Q: What does DFT-r2SCAN give for BaMg$_{2}$As$_{2}$O$_{8}$ (R$\bar{3}$)?
A: The cell volume (hexagonal axes) is 507.8 Å³ and the number of atoms in the cell is 39.